Simulation summary

Task: estimate the PET-OMat-S (machine-learned potential) result for Na5Co2S4Br [I4mm].
Answer: V/N 22 Å^3/atom

Q: What does r²SCAN give for In2W3O12 [Pbcn] (remark: without LO-TO splitting)?
A: The top zone-centre optical mode is 1031 cm⁻¹.

Task: estimate the r²SCAN result for Hf3Co2Ru [P4/mmm].
Answer: interband ε_2 averaged over 800–2500 nm 21

Q: What does r²SCAN give for Pt8NiPd [P4/m] (+0.8% isotropic strain within the (001) plane) (remark: doubtful: the run may have ended in a false, metastable or unconverged electronic or spin state)?
A: The lowest Γ-point phonon frequency excluding acoustic modes (imaginary reported as negative) is -209.7 cm⁻¹.

Task: estimate the r²SCAN result for Zr3SnS [Pnma].
Answer: S 3p orbital occupancy per atom 4.3 and centroid of the occupied S 3p PDOS (E_F = 0) -6.17 eV

Task: estimate the r²SCAN result for BeAl2SiN4 [I-42m].
Answer: K/μ 1.47, longitudinal wave speed c_L 11.3 km/s, transverse elastic wave velocity v_t 6.78 km/s, Debye-averaged speed of sound 7.50 km/s, Debye temperature 1058 K and theoretical minimum κ_L 3.1 W/m-K

Q: What does r²SCAN+rVV10 give for Pb and Sn on each other's sites in Pb7SnTe8 [Fm-3m] (charge: 0)?
A: The energy required to interchange two atoms on nearby lattice sites is 0.00 eV.

Task: estimate the HSE result for MnWO4 [Cmcm].
Answer: computed direct band gap 4.69 eV and computed E_gap with SO coupling 4.58 eV

Task: estimate the HSE result for La2ZnFeO6 [R-3].
Answer: computed bandgap 0.0 eV

Task: estimate the r²SCAN result for W4MoSi10(001) [C2/m] (14.8 Å thick film).
Answer: DOS within ~0.2 eV of E_F 0.337 states/eV per atom

Q: What does r²SCAN give for La2TiPt3Ge4 [P-4m2]?
A: The modulus of the titanium nuclear quadrupole coupling e²Qq/h is 0.979 MHz and the highest-frequency Ti NQR line is 0.210 MHz.

Q: What does r²SCAN give for CaRuGa5 [P4/mmm]?
A: The absorption cross section per unit volume of a small sphere in water from 400 to 700 nm is 13 μm²/μm³ and the absorption cross section per unit volume of a small sphere in water from 700 to 1350 nm is 4.5 μm²/μm³.

Task: estimate the r²SCAN result for YSc5Zn6 [Immm].
Answer: reflectance at 450 nm 46 %, reflectance at 550 nm 48 %, reflectance at 633 nm 51 % and reflectance at 650 nm 51 %

Task: estimate the GGA-PBEsol result for BeZn5S3Te3 [P3m1].
Answer: V/N 22 Å^3/atom

Task: estimate the r²SCAN result for FePd15Cu4 [P4/mmm].
Answer: magnetization M 0.0 Bohr magnetons per atom

Q: What does r²SCAN+rVV10 with HSE06 band edges give for N on the Se site in HgCd2Se3 [Cc] (Wyckoff position 4a (0.37, 0.25, 0.63))?
A: The charge-state transition level (0/-) referenced to the VBM is 0.04 eV and the charge-state transition level (0/-) under the CBM is 0.90 eV.

Q: What does r²SCAN+U give for Mg2NiF6 [P4_2/mnm] (at 600 kelvin)?
A: The cubic anharmonicity of the forces at classical thermal amplitudes as a percentage of the harmonic term is 28, the four-phonon percentage of the total scattering rate of heat-carrying phonons is 14 and the coherence contribution to lattice thermal conductivity in percent is 14.

Task: estimate the r²SCAN shifted to the HSE06 gap result for WTeO6 [Fm-3m].
Answer: refractive index n (λ → ∞) 2.11, high-frequency dielectric constant ε_∞ 4.44, n at 589 nm 2.18, Abbe no. 20, energy at which direct absorption first reaches 1 per micrometre 4.26 eV and computed offset of the absorption onset above the band gap 0.92 eV

Q: What does r²SCAN give for MnOF2 [P2_1/c]?
A: The shortest O–O distance is 1.27 Å and the minimum manganese–fluorine bond distance d_min is 1.96 Å.

Task: estimate the r²SCAN result for Sc2Ni3Pt3 [Pmmm].
Answer: plasma energy 3.98 eV, √⟨v_F²⟩ 4.00 ×10⁵ m/s, resistivity–mean free path product (ρλ) 15.1 ×10⁻¹⁶ Ω m², minimum unscreened plasma frequency 3.30 eV, maximum Drude plasma frequency 4.37 eV and resistivity–mean free path product along the best axis 12.8 ×10⁻¹⁶ Ω m²

Q: What does r²SCAN give for Ni8Pt2Ge [C2/m]?
A: The plasma energy is 4.26 eV, the √⟨v_F²⟩ is 2.89 ×10⁵ m/s, the resistivity–mean free path product (ρλ) is 10.7 ×10⁻¹⁶ Ω m², the minimum unscreened plasma frequency is 3.94 eV, the maximum Drude plasma frequency is 4.46 eV and the resistivity–mean free path product along the best axis is 8.80 ×10⁻¹⁶ Ω m².

Q: What does PET-OMAD-S (machine-learned potential) give for NaBiS2 [R-3m]?
A: The formation energy is -0.5 eV per atom.

Task: estimate the r²SCAN result for Na3LiZr2Se6 [C2/m].
Answer: principal component of the electric field gradient at the lithium site 0.00 ×10²¹ V/m², principal component of the electric field gradient at the zirconium site -0.55 ×10²¹ V/m², zirconium electric field gradient (EFG) asymmetry parameter 0.24, modulus of the zirconium nuclear quadrupole coupling e²Qq/h 2.32 MHz and highest-frequency Zr NQR line 0.689 MHz

Task: estimate the r²SCAN with HSE06 band edges result for Ca vacancy in Ca2SnO4 [Imma] (site 4e at 0 0.25 0.61, in the growth that favours it most).
Answer: defect formation energy at mid-gap 3.33 eV